DFT-PBEsol gives the (211) tetragonal Ti2Pt2AlSb surface (space group I-42d, No. 122) (remark: may be polar) a surface energy γ of 1.90 J/m².

DFT (r2SCAN) gives tetragonal Nb3P (space group P42/n, No. 86) a cell volume per atom of 16.4 Å3/atom.